{"formula": "Pnma MoO3(100) on P-3m1 MgO2H2(0001)", "xc": "r²SCAN+rVV10 with HSE06 band edges", "VBO (MoO₃ relative to MgO₂H₂) [eV]": -1.38, "CBO (MoO₃ relative to MgO₂H₂) [eV]": -4.72}
{"formula": "MgNb₂O₆(100)/rhombohedral MoS₂(0001) heterojunction", "xc": "r²SCAN+rVV10 with HSE06 band edges", "VBO (MgNb₂O₆ relative to MoS₂) [eV]": 0.06, "CBO (MgNb₂O₆ relative to MoS₂) [eV]": 3.83}
{"formula": "F-43m LiZnN(110) on Fddd SrN6(011)", "xc": "r²SCAN+rVV10 with HSE06 band edges", "VBO (LiZnN relative to SrN₆) [eV]": 2.44, "CBO (LiZnN relative to SrN₆) [eV]": -0.57}
{"formula": "MgO(100)/In₄Se₃(010) heterojunction", "xc": "r²SCAN+rVV10 with HSE06 band edges", "VBO (MgO relative to In₄Se₃) [eV]": -2.10, "CBO (MgO relative to In₄Se₃) [eV]": 3.97}
{"formula": "InGaP₂(112) [zincblende (110)]/La₂Zr₂O₇(110) heterojunction", "xc": "r²SCAN+rVV10 with HSE06 band edges", "VBO (InGaP₂ relative to La₂Zr₂O₇) [eV]": 2.80, "CBO (InGaP₂ relative to La₂Zr₂O₇) [eV]": -0.96}
{"formula": "IrF₃(011̄2)/TaON(100) heterojunction", "xc": "r²SCAN+rVV10 with HSE06 band edges", "VBO (IrF₃ relative to TaON) [eV]": 0.86, "CBO (IrF₃ relative to TaON) [eV]": 1.01}
{"formula": "Cu₂O(110)/CaB₂O₄(001) heterojunction", "xc": "r²SCAN+rVV10 with HSE06 band edges", "VBO (Cu₂O relative to CaB₂O₄) [eV]": 4.07, "CBO (Cu₂O relative to CaB₂O₄) [eV]": -1.19}
{"formula": "BeO(101̄0)/InP(100) heterojunction", "xc": "r²SCAN+rVV10 with HSE06 band edges", "VBO (BeO relative to InP) [eV]": -3.51, "CBO (BeO relative to InP) [eV]": 4.70}
{"formula": "PdSe(001)/InGaAs₂(001) [zincblende (100)] heterojunction", "xc": "r²SCAN+rVV10 with HSE06 band edges", "VBO (PdSe relative to InGaAs₂) [eV]": -0.47}
{"formula": "Fm-3m CrN(100) on Fm-3m MgO(100)", "xc": "r²SCAN+rVV10 with HSE06 band edges", "VBO (CrN relative to MgO) [eV]": 3.24, "CBO (CrN relative to MgO) [eV]": -1.83}
{"formula": "Ca₃WO₆(001)/tetragonal BaTiO₃(100) heterojunction", "xc": "r²SCAN+rVV10 with HSE06 band edges", "VBO (Ca₃WO₆ relative to BaTiO₃) [eV]": -0.54, "CBO (Ca₃WO₆ relative to BaTiO₃) [eV]": 0.79}
{"formula": "Fd-3m Si(100) on I-4 ZnIn2Se4(100)", "xc": "r²SCAN+rVV10 with HSE06 band edges", "VBO (Si relative to ZnIn₂Se₄) [eV]": 0.764, "CBO (Si relative to ZnIn₂Se₄) [eV]": 0.0634}
{"formula": "trigonal SiO₂(101̄0)/Bi₂MoO₆(120) heterojunction", "xc": "r²SCAN+rVV10 with HSE06 band edges", "VBO (SiO₂ relative to Bi₂MoO₆) [eV]": -1.16, "CBO (SiO₂ relative to Bi₂MoO₆) [eV]": 3.66}
{"formula": "GaP(110)/ZnGeP₂(110) heterojunction", "xc": "HSE", "remark": "not checked against measurements", "VBO (GaP relative to ZnGeP₂) [eV]": -0.10, "CBO (GaP relative to ZnGeP₂) [eV]": 0.25}
{"formula": "Ga₂AsP(100) [zincblende (110)]/AlGaAs₂(112) [zincblende (110)] heterojunction, coincidence cell 2", "xc": "r²SCAN+rVV10", "remark": "not checked against measurements", "VBO (Ga₂AsP relative to AlGaAs₂) [eV]": 0.06, "CBO (Ga₂AsP relative to AlGaAs₂) [eV]": 0.08}
{"formula": "F-43m CuBr(110) on P-4m2 Ga2AsP(100) [zincblende (110)], fit 3", "xc": "r²SCAN+rVV10 with HSE06 band edges", "remark": "this method missed its lab check", "VBO (CuBr relative to Ga₂AsP) [eV]": -0.48, "CBO (CuBr relative to Ga₂AsP) [eV]": -0.05}
{"formula": "Fm-3m MgO(100) on P63/mmc CuAlO2(10-10)", "xc": "r²SCAN+rVV10 with HSE06 band edges", "VBO (MgO relative to CuAlO₂) [eV]": -0.120, "CBO (MgO relative to CuAlO₂) [eV]": 3.07}
{"formula": "Cu₂O(111)/InGaN₂(100) [wurtzite (11-20)] heterojunction", "xc": "r²SCAN+rVV10 with HSE06 band edges", "VBO (Cu₂O relative to InGaN₂) [eV]": 0.530, "CBO (Cu₂O relative to InGaN₂) [eV]": 0.888}
{"formula": "HgCdTe₂(001) [zincblende (100)]/InGaSb₂(001) [zincblende (100)] heterojunction, coincidence cell 2", "xc": "r²SCAN+rVV10 with HSE06 band edges", "remark": "not checked against measurements", "VBO (HgCdTe₂ relative to InGaSb₂) [eV]": -0.37, "CBO (HgCdTe₂ relative to InGaSb₂) [eV]": -0.05}
{"formula": "FeSi(100)/SnO₂(100) heterojunction", "xc": "r²SCAN+rVV10 with HSE06 band edges", "VBO (FeSi relative to SnO₂) [eV]": 2.48, "CBO (FeSi relative to SnO₂) [eV]": 1.08}
{"formula": "F-43m TiCoSb(110) on F-43m InP(110)", "xc": "r²SCAN+rVV10 with HSE06 band edges", "VBO (TiCoSb relative to InP) [eV]": 0.579, "CBO (TiCoSb relative to InP) [eV]": 0.597}
{"formula": "MgWO₄(110)/BaZnF₄(010) heterojunction, coincidence cell 2", "xc": "r²SCAN+rVV10 with HSE06 band edges", "VBO (MgWO₄ relative to BaZnF₄) [eV]": 1.49, "CBO (MgWO₄ relative to BaZnF₄) [eV]": -0.859}
{"formula": "cubic CdS(100)/OsP₂(101) heterojunction", "xc": "r²SCAN+rVV10 with HSE06 band edges", "VBO (CdS relative to OsP₂) [eV]": -1.01, "CBO (CdS relative to OsP₂) [eV]": -0.28}
{"formula": "I-42d AgGaS2(101) on Pnma CaSnO3(010)", "xc": "r²SCAN+rVV10 with HSE06 band edges", "VBO (AgGaS₂ relative to CaSnO₃) [eV]": 2.12, "CBO (AgGaS₂ relative to CaSnO₃) [eV]": 0.18}